Ge3Si (P-4m2), under biaxial strain of +1.5% in the (001) plane
functional: DFT-PBE
theoretical energy band gap: 0.17 eV

rhombohedral Ba2BiSbO6
functional: DD-r2SCANH with spin-orbit coupling
theoretical energy band gap: 3.27 eV

AgCuSb2 (P-3m1)
functional: WC
theoretical energy band gap: 0.00 eV

K2LiCoH6 (P-3m1)
functional: DFT-HSE06
theoretical energy band gap: 4.52 eV

Bi6Cr2O15 (Ccc2)
functional: r2SCAN+rVV10
theoretical energy band gap: 2.44 eV

Li3YSb2 (P-3m1)
functional: DFT-HSE06
theoretical energy band gap: 0.14 eV

Na2AuAs (F-43m)
functional: DFT-r2SCAN
theoretical energy band gap: 0.00 eV

KAl(SO4)2 (P-3)
functional: an optimally tuned hybrid
theoretical energy band gap: 10.64 eV